DFT results

## SrPtAgGa₂ [No. 129]
GGA-PBEsol results
incompressibility: 86 GPa

## Ca5Pt4Ag [P4/mmm]
r²SCAN results
incompressibility: 67 GPa

## Co₂AlSi [No. 225]
r²SCAN results
incompressibility: 222 GPa

## Zr₆PtAl₂ [No. 189]
r²SCAN results
incompressibility: 114 GPa

## NbCrMnGa [No. 216]
r²SCAN results
incompressibility: 176 GPa

## BaIrZnIn [No. 160]
r²SCAN results
incompressibility: 58 GPa

## NbPd₃Pt₄ [No. 139]
r²SCAN results
incompressibility: 231 GPa

## Pd₅Cu₃ [No. 65]
r²SCAN results
incompressibility: 176 GPa

## HfRhSi₂ [No. 31]
GGA-PBEsol results
incompressibility: 184 GPa

## LaFe₂Ga [No. 51]
r²SCAN results
incompressibility: 76 GPa

## KSr₃Ir₂Ta₂O₁₂ [No. 201]
r²SCAN results
incompressibility: 195 GPa

## Pr₅Pt₂Bi [No. 140]
GGA-PBEsol results
incompressibility: 60 GPa